At the PET-OMat-S (machine-learned potential) level, Al2AsIn8PSb8 in #21 shows a volume of the unit cell of 1337 Å³, a number of formula units Z of 2 and a volume per atom of 33.41 Å³.
According to r²SCAN, SSeTe2Zn4 in #121 has a unit cell volume of 395.0 Å³ and a number of formula units Z of 2.
According to PBEsol, Al3Ga5S14Sr2 in #1 has a unit cell volume of 575.3 Å³, a number of formula units Z of 1 and a volume per atom of 23.97 Å³.
According to r²SCAN, Mg2AlO4 in I4/mmm has a unit cell volume of 137.4 Å³, a number of atoms in the cell of 14 and a volume per atom of 9.815 Å³.